Simulation summary

With DFT (r2SCAN), we obtain for CoFeScP2 (I-4m2, no. 119) a mean Bader charge (Sc) of 1.62 e, a mean Bader charge (Fe) of 0.08 e, a mean Bader charge (Co) of -0.08 e and a mean Bader charge (P) of -0.80 e. Calculations on MgMo2O10P2 (P1, no. 1) with r2SCAN+U yield a calculated least direct gap of 1.75 eV. With DFT (r2SCAN), we obtain for an α-NaNH2(111) slab (top layer H, then H and N) a surface energy of 0.20 J/m². With DFT (r2SCAN), we obtain for H as an interstitial at the interface of Ti5Si3(0001) on Si0.5Ge0.5(111) (1.88×10¹⁴ per cm²) (remark: an idealized interface; this method failed its lab check) an electron barrier of 0.44 eV and a hole barrier of 0.16 eV. Calculations on hP12-WB2 (P63/mmc, no. 194) with HISS yield a lowest optical phonon at the zone centre (negative if imaginary) of 97.82 cm⁻¹. With DFT (r2SCAN), we obtain for ZnHgMgS3 (Cm, no. 8) (remark: doubtful) a hole mass (harmonic mean over directions) of 0.472 m_e. With DFT (r2SCAN), we obtain for the (101) surface of Li4RuH5 (I4/m) a surface ionization energy of 2.96 eV. With r2SCAN+rVV10, we obtain for orthorhombic InS(100) on top of monoclinic HfSe3(101), fit 2 a work of separation of 0.257 J/m², a shortest distance across of 2.65 Å and an interface dipole of -0.230 eV. Calculations on Cu3Pt (Pm-3m, no. 221) (+2.4% biaxial strain parallel to (001)) with AM05 yield a lowest optical phonon at the zone centre (negative if imaginary) of 129.0 cm⁻¹. With hybrid DFT (HSE06), we obtain for SnAgNa2Cl8 (P-1, no. 2) a sizes of the largest moments within atomic spheres (Ag) of 0.41 μB and a sizes of the largest moments within atomic spheres (Cl) of 0.13 μB. Calculations on WCa2O5 (C2, no. 5) with PET-OMAD-S (machine-learned potential) (remark: without LO-TO splitting) yield a top optical phonon of 806 cm⁻¹. Calculations on Sn3CoZr5 (P63/mcm, no. 193) with DFT (r2SCAN) yield a site moments (Co) of 1.60 μB and a site moments (Sn) of 0.03 μB.